DFT results

ScTa2Ru3 [P4/mmm, tetragonal] by r²SCAN => modulus of rigidity 93.3 GPa, modulus of elasticity in tension 245 GPa, Poisson coefficient 0.31, density ρ 12.4 g/cm3, hydrostatic bulk modulus 219 GPa, universal anisotropy factor AU 0.02
SrRh2(SeO3)4 [P2/m, monoclinic] by r²SCAN => modulus of rigidity 34.7 GPa, modulus of elasticity in tension 88.3 GPa, Poisson coefficient 0.27, density ρ 5.01 g/cm3, hydrostatic bulk modulus 60.4 GPa, universal anisotropy factor AU 0.81
Rh2WO6 [P4_2/mnm, tetragonal] by r²SCAN => modulus of rigidity 86.7 GPa, modulus of elasticity in tension 234 GPa, Poisson coefficient 0.35, density ρ 8.31 g/cm3, hydrostatic bulk modulus 255 GPa, universal anisotropy factor AU 4.3
Mn5Ga6 [C2/m, monoclinic] by r²SCAN => modulus of rigidity 48 GPa, modulus of elasticity in tension 120 GPa
Nb9AuIn [I4mm] by r²SCAN => modulus of rigidity 25 GPa, modulus of elasticity in tension 73 GPa
nickel metaphosphate [C2/c, monoclinic] by r2SCAN+U => modulus of rigidity 47 GPa, modulus of elasticity in tension 118 GPa
CaCu3Ni4O12 [Im-3, cubic] by r2SCAN+U => modulus of rigidity 95.2 GPa, modulus of elasticity in tension 245 GPa, Poisson coefficient 0.29, density ρ 5.94 g/cm3, hydrostatic bulk modulus 192 GPa, universal anisotropy factor AU 0.00
Sc4HfAl2 [R-3m, rhombohedral] by r²SCAN => modulus of rigidity 37.6 GPa, modulus of elasticity in tension 96.0 GPa, Poisson coefficient 0.28, density ρ 4.56 g/cm3, hydrostatic bulk modulus 70.8 GPa, universal anisotropy factor AU 1.7
BiFeSc2O6 [R3, rhombohedral] by r2SCAN+U => modulus of rigidity 67.6 GPa, modulus of elasticity in tension 179 GPa, Poisson coefficient 0.32, density ρ 6.08 g/cm3, hydrostatic bulk modulus 165 GPa, universal anisotropy factor AU 0.22
FeRh4Pt [P4/mmm, tetragonal] by r²SCAN => modulus of rigidity 126 GPa, modulus of elasticity in tension 323 GPa, Poisson coefficient 0.29, density ρ 13.3 g/cm3, hydrostatic bulk modulus 253 GPa, universal anisotropy factor AU 0.39
TbRhGe [Pnma, orthorhombic] by r²SCAN => modulus of rigidity 57.2 GPa, modulus of elasticity in tension 149 GPa, Poisson coefficient 0.30, density ρ 9.87 g/cm3, hydrostatic bulk modulus 127 GPa, universal anisotropy factor AU 0.46
Ag6TaNbS8 [P-4m2, tetragonal] by r2SCAN+rVV10 => modulus of rigidity 11.0 GPa, modulus of elasticity in tension 28.9 GPa, Poisson coefficient 0.32, density ρ 4.52 g/cm3, hydrostatic bulk modulus 26.3 GPa, universal anisotropy factor AU 2.5
BaRuSi [P4/nmm, tetragonal] by r²SCAN => modulus of rigidity 17.2 GPa, modulus of elasticity in tension 42.0 GPa, Poisson coefficient 0.22, density ρ 4.95 g/cm3, hydrostatic bulk modulus 15.6 GPa, universal anisotropy factor AU 12
K2BaNb2O7 [I4/mmm, tetragonal] by r²SCAN => modulus of rigidity 53.3 GPa, modulus of elasticity in tension 137 GPa, Poisson coefficient 0.28, density ρ 4.81 g/cm3, hydrostatic bulk modulus 99.7 GPa, universal anisotropy factor AU 1.9
Co10Al3B8 [Immm, orthorhombic] by r²SCAN => modulus of rigidity 138 GPa, modulus of elasticity in tension 347 GPa
FeNi6Ge [P4/mmm, tetragonal] by r²SCAN => modulus of rigidity 99.4 GPa, modulus of elasticity in tension 258 GPa, Poisson coefficient 0.30, density ρ 9.09 g/cm3, hydrostatic bulk modulus 210 GPa, universal anisotropy factor AU 0.54